{"compound": "Ag2ZnSnTe3S", "space_group": "Cm", "system": "hole transport", "method": "HSE06+SOC", "Seebeck coefficient S at T = 600 K and doping concentration 1e+18 cm⁻³ [uV/K]": 397, "Seebeck coefficient S at T = 600 K and doping concentration 1e+19 cm⁻³ [uV/K]": 365, "Seebeck coefficient S at T = 600 K and doping concentration 1e+20 cm⁻³ [uV/K]": 204, "Seebeck coefficient S at T = 600 K and doping concentration 1e+21 cm⁻³ [uV/K]": 85}
{"compound": "In2SiTe", "space_group": "I-42d", "system": "electrons", "method": "r2SCAN+SOC", "remark": "The undoped crystal's own electrons and holes change the coefficient by 10 μV/K or more up to 10¹⁸ per cm³ at 900 K, and the second set's often at heavier doping and lower temperature too. Those values hang on the gap, and on giving electrons and holes the same relaxation time. r2SCAN usually makes a gap too narrow. HSE06 gives these bands a gap of 0.98 eV", "Seebeck coefficient S at T = 600 K and doping concentration 1e+18 cm⁻³ [uV/K]": -279, "Seebeck coefficient S at T = 600 K and doping concentration 1e+19 cm⁻³ [uV/K]": -168, "Seebeck coefficient S at T = 600 K and doping concentration 1e+20 cm⁻³ [uV/K]": -147}
{"compound": "KLaPdO3", "space_group": "C2/m", "system": "holes", "method": "HSE06+SOC", "Seebeck coefficient S at T = 600 K and doping concentration 1e+18 cm⁻³ [uV/K]": 799, "Seebeck coefficient S at T = 600 K and doping concentration 1e+19 cm⁻³ [uV/K]": 601, "Seebeck coefficient S at T = 600 K and doping concentration 1e+20 cm⁻³ [uV/K]": 402, "Seebeck coefficient S at T = 600 K and doping concentration 1e+21 cm⁻³ [uV/K]": 204}
{"compound": "ordered Mg0.25Zn0.75Se", "space_group": "P-43m", "system": "hole transport", "method": "HSE06+SOC", "Seebeck coefficient S at T = 600 K and doping concentration 1e+18 cm⁻³ [uV/K]": 621, "Seebeck coefficient S at T = 600 K and doping concentration 1e+19 cm⁻³ [uV/K]": 423, "Seebeck coefficient S at T = 600 K and doping concentration 1e+20 cm⁻³ [uV/K]": 234, "Seebeck coefficient S at T = 600 K and doping concentration 1e+21 cm⁻³ [uV/K]": 95}
{"compound": "elpasolite Cs2NaBiCl6", "system": "electron carriers", "method": "HSE06+SOC", "Seebeck coefficient S at T = 600 K and doping concentration 1e+18 cm⁻³ [uV/K]": -681, "Seebeck coefficient S at T = 600 K and doping concentration 1e+19 cm⁻³ [uV/K]": -484, "Seebeck coefficient S at T = 600 K and doping concentration 1e+20 cm⁻³ [uV/K]": -290, "Seebeck coefficient S at T = 600 K and doping concentration 1e+21 cm⁻³ [uV/K]": -113}
{"compound": "CsCl-type ScRh", "system": "electron carriers", "method": "r2SCAN+SOC", "remark": "The undoped crystal's own electrons and holes change the coefficient by 10 μV/K or more up to 10²¹ per cm³ at 300 K, up to 10²¹ at 600 K and up to 10²¹ at 900 K, and the second set's often at heavier doping and lower temperature too. Those values hang on the overlap, and on giving electrons and holes the same relaxation time", "Seebeck coefficient S at T = 600 K and doping concentration 1e+18 cm⁻³ [uV/K]": -5, "Seebeck coefficient S at T = 600 K and doping concentration 1e+19 cm⁻³ [uV/K]": -5, "Seebeck coefficient S at T = 600 K and doping concentration 1e+20 cm⁻³ [uV/K]": -6, "Seebeck coefficient S at T = 600 K and doping concentration 1e+21 cm⁻³ [uV/K]": -10}
{"compound": "eta-Nb3Cr3C", "system": "hole transport", "method": "r2SCAN+SOC", "remark": "The undoped crystal's own electrons and holes change the coefficient by 10 μV/K or more up to 10²¹ per cm³ at 300 K, up to 10²¹ at 600 K and up to 10²¹ at 900 K, and the second set's often at heavier doping and lower temperature too. Those values, of which some even have their sign reversed, hang on the overlap, and on giving electrons and holes the same relaxation time. r2SCAN can close a real gap. HSE06 gives these bands no gap", "Seebeck coefficient S at T = 600 K and doping concentration 1e+18 cm⁻³ [uV/K]": -16, "Seebeck coefficient S at T = 600 K and doping concentration 1e+19 cm⁻³ [uV/K]": -16, "Seebeck coefficient S at T = 600 K and doping concentration 1e+20 cm⁻³ [uV/K]": -14, "Seebeck coefficient S at T = 600 K and doping concentration 1e+21 cm⁻³ [uV/K]": 8}
{"compound": "YAuSn", "space_group": "P63mc", "system": "holes", "method": "r2SCAN+SOC", "remark": "The undoped crystal's own electrons and holes change the coefficient by 10 μV/K or more up to 10²⁰ per cm³ at 300 K, up to 10²⁰ at 600 K and up to 10²⁰ at 900 K, and the second set's often at heavier doping and lower temperature too. Those values, of which some even have their sign reversed, hang on the overlap, and on giving electrons and holes the same relaxation time. r2SCAN can close a real gap. HSE06 gives these bands no gap", "Seebeck coefficient S at T = 600 K and doping concentration 1e+18 cm⁻³ [uV/K]": -20, "Seebeck coefficient S at T = 600 K and doping concentration 1e+19 cm⁻³ [uV/K]": -19, "Seebeck coefficient S at T = 600 K and doping concentration 1e+20 cm⁻³ [uV/K]": -11, "Seebeck coefficient S at T = 600 K and doping concentration 1e+21 cm⁻³ [uV/K]": 13}
{"compound": "InAsF6", "space_group": "R-3", "system": "hole transport", "method": "HSE06+SOC", "remark": "The holes are so heavy that they may hop rather than move in bands, which the calculation assumes", "Seebeck coefficient S at T = 600 K and doping concentration 1e+18 cm⁻³ [uV/K]": 840, "Seebeck coefficient S at T = 600 K and doping concentration 1e+19 cm⁻³ [uV/K]": 642, "Seebeck coefficient S at T = 600 K and doping concentration 1e+20 cm⁻³ [uV/K]": 443, "Seebeck coefficient S at T = 600 K and doping concentration 1e+21 cm⁻³ [uV/K]": 243}
{"compound": "YZnInSe3", "space_group": "Cmcm", "system": "hole transport", "method": "r2SCAN+SOC", "Seebeck coefficient S at T = 600 K and doping concentration 1e+18 cm⁻³ [uV/K]": 592, "Seebeck coefficient S at T = 600 K and doping concentration 1e+19 cm⁻³ [uV/K]": 394, "Seebeck coefficient S at T = 600 K and doping concentration 1e+20 cm⁻³ [uV/K]": 202, "Seebeck coefficient S at T = 600 K and doping concentration 1e+21 cm⁻³ [uV/K]": 53}
{"compound": "BaAu2(SO4)4", "space_group": "C2/m", "system": "electrons", "method": "HSE06+SOC", "remark": "The electrons are so heavy that they may hop rather than move in bands, which the calculation assumes", "Seebeck coefficient S at T = 600 K and doping concentration 1e+18 cm⁻³ [uV/K]": -789, "Seebeck coefficient S at T = 600 K and doping concentration 1e+19 cm⁻³ [uV/K]": -591, "Seebeck coefficient S at T = 600 K and doping concentration 1e+20 cm⁻³ [uV/K]": -392, "Seebeck coefficient S at T = 600 K and doping concentration 1e+21 cm⁻³ [uV/K]": -192}
{"compound": "AgInZrS4", "space_group": "Imma", "system": "hole transport", "method": "HSE06+SOC", "Seebeck coefficient S at T = 600 K and doping concentration 1e+18 cm⁻³ [uV/K]": 726, "Seebeck coefficient S at T = 600 K and doping concentration 1e+19 cm⁻³ [uV/K]": 528, "Seebeck coefficient S at T = 600 K and doping concentration 1e+20 cm⁻³ [uV/K]": 333, "Seebeck coefficient S at T = 600 K and doping concentration 1e+21 cm⁻³ [uV/K]": 149}
{"compound": "Ba2ZrTiN4", "space_group": "P4mm", "system": "electrons", "method": "r2SCAN+SOC", "remark": "The undoped crystal's own electrons and holes change the coefficient by 10 μV/K or more up to 10¹⁸ per cm³ at 900 K, and the second set's often at heavier doping and lower temperature too. Those values hang on the gap, and on giving electrons and holes the same relaxation time. r2SCAN usually makes a gap too narrow. HSE06 gives these bands a gap of 1.86 eV", "Seebeck coefficient S at T = 600 K and doping concentration 1e+18 cm⁻³ [uV/K]": -524, "Seebeck coefficient S at T = 600 K and doping concentration 1e+19 cm⁻³ [uV/K]": -326, "Seebeck coefficient S at T = 600 K and doping concentration 1e+20 cm⁻³ [uV/K]": -132}
{"compound": "YMgInS4", "space_group": "Imma", "system": "electron carriers", "method": "r2SCAN+SOC", "Seebeck coefficient S at T = 600 K and doping concentration 1e+18 cm⁻³ [uV/K]": -393, "Seebeck coefficient S at T = 600 K and doping concentration 1e+19 cm⁻³ [uV/K]": -205, "Seebeck coefficient S at T = 600 K and doping concentration 1e+20 cm⁻³ [uV/K]": -70}
{"compound": "Sr6Mg7H26", "space_group": "C2/m", "system": "electrons", "method": "HSE06+SOC", "Seebeck coefficient S at T = 600 K and doping concentration 1e+18 cm⁻³ [uV/K]": -629, "Seebeck coefficient S at T = 600 K and doping concentration 1e+19 cm⁻³ [uV/K]": -431, "Seebeck coefficient S at T = 600 K and doping concentration 1e+20 cm⁻³ [uV/K]": -234, "Seebeck coefficient S at T = 600 K and doping concentration 1e+21 cm⁻³ [uV/K]": -52}
{"compound": "Sr3Al3Ge2SbO14", "space_group": "P321", "system": "electron carriers", "method": "HSE06+SOC", "Seebeck coefficient S at T = 600 K and doping concentration 1e+18 cm⁻³ [uV/K]": -475, "Seebeck coefficient S at T = 600 K and doping concentration 1e+19 cm⁻³ [uV/K]": -280, "Seebeck coefficient S at T = 600 K and doping concentration 1e+20 cm⁻³ [uV/K]": -112}
{"compound": "SrAu2F8", "space_group": "I422", "system": "electrons", "method": "r2SCAN+SOC", "Seebeck coefficient S at T = 600 K and doping concentration 1e+18 cm⁻³ [uV/K]": -785, "Seebeck coefficient S at T = 600 K and doping concentration 1e+19 cm⁻³ [uV/K]": -587, "Seebeck coefficient S at T = 600 K and doping concentration 1e+20 cm⁻³ [uV/K]": -389, "Seebeck coefficient S at T = 600 K and doping concentration 1e+21 cm⁻³ [uV/K]": -194}
{"compound": "ordered Sr0.75Ca0.25O", "space_group": "Cmmm", "system": "electron carriers", "method": "HSE06+SOC", "Seebeck coefficient S at T = 600 K and doping concentration 1e+18 cm⁻³ [uV/K]": -602, "Seebeck coefficient S at T = 600 K and doping concentration 1e+19 cm⁻³ [uV/K]": -405, "Seebeck coefficient S at T = 600 K and doping concentration 1e+20 cm⁻³ [uV/K]": -217, "Seebeck coefficient S at T = 600 K and doping concentration 1e+21 cm⁻³ [uV/K]": -72}
{"compound": "CsBiO2", "space_group": "C2/c", "system": "hole transport", "method": "HSE06+SOC", "Seebeck coefficient S at T = 600 K and doping concentration 1e+18 cm⁻³ [uV/K]": 754, "Seebeck coefficient S at T = 600 K and doping concentration 1e+19 cm⁻³ [uV/K]": 555, "Seebeck coefficient S at T = 600 K and doping concentration 1e+20 cm⁻³ [uV/K]": 358, "Seebeck coefficient S at T = 600 K and doping concentration 1e+21 cm⁻³ [uV/K]": 165}
{"compound": "InAlSnF6", "space_group": "Cm", "system": "electron carriers", "method": "HSE06+SOC", "Seebeck coefficient S at T = 600 K and doping concentration 1e+18 cm⁻³ [uV/K]": -642, "Seebeck coefficient S at T = 600 K and doping concentration 1e+19 cm⁻³ [uV/K]": -445, "Seebeck coefficient S at T = 600 K and doping concentration 1e+20 cm⁻³ [uV/K]": -257, "Seebeck coefficient S at T = 600 K and doping concentration 1e+21 cm⁻³ [uV/K]": -119}
{"compound": "Sc2O2(SeO3)", "space_group": "P2_1/c", "system": "electron carriers", "method": "HSE06+SOC", "Seebeck coefficient S at T = 600 K and doping concentration 1e+18 cm⁻³ [uV/K]": -664, "Seebeck coefficient S at T = 600 K and doping concentration 1e+19 cm⁻³ [uV/K]": -466, "Seebeck coefficient S at T = 600 K and doping concentration 1e+20 cm⁻³ [uV/K]": -271, "Seebeck coefficient S at T = 600 K and doping concentration 1e+21 cm⁻³ [uV/K]": -97}
{"compound": "stillwellite-type BaBPO5", "system": "electron carriers", "method": "HSE06+SOC", "Seebeck coefficient S at T = 600 K and doping concentration 1e+18 cm⁻³ [uV/K]": -490, "Seebeck coefficient S at T = 600 K and doping concentration 1e+19 cm⁻³ [uV/K]": -295, "Seebeck coefficient S at T = 600 K and doping concentration 1e+20 cm⁻³ [uV/K]": -122}
{"compound": "BaCuScS3", "space_group": "Cmcm", "system": "electrons", "method": "r2SCAN+SOC", "remark": "The undoped crystal's own electrons and holes change the coefficient by 10 μV/K or more up to 10¹⁸ per cm³ at 900 K, and the second set's often at heavier doping and lower temperature too. Those values hang on the gap, and on giving electrons and holes the same relaxation time. r2SCAN usually makes a gap too narrow. HSE06 gives these bands a gap of 1.76 eV", "Seebeck coefficient S at T = 600 K and doping concentration 1e+18 cm⁻³ [uV/K]": -562, "Seebeck coefficient S at T = 600 K and doping concentration 1e+19 cm⁻³ [uV/K]": -365, "Seebeck coefficient S at T = 600 K and doping concentration 1e+20 cm⁻³ [uV/K]": -180, "Seebeck coefficient S at T = 600 K and doping concentration 1e+21 cm⁻³ [uV/K]": -57}
{"compound": "LaY3O6", "space_group": "Ia-3", "system": "hole transport", "method": "r2SCAN+SOC", "Seebeck coefficient S at T = 600 K and doping concentration 1e+18 cm⁻³ [uV/K]": 786, "Seebeck coefficient S at T = 600 K and doping concentration 1e+19 cm⁻³ [uV/K]": 587, "Seebeck coefficient S at T = 600 K and doping concentration 1e+20 cm⁻³ [uV/K]": 389, "Seebeck coefficient S at T = 600 K and doping concentration 1e+21 cm⁻³ [uV/K]": 196}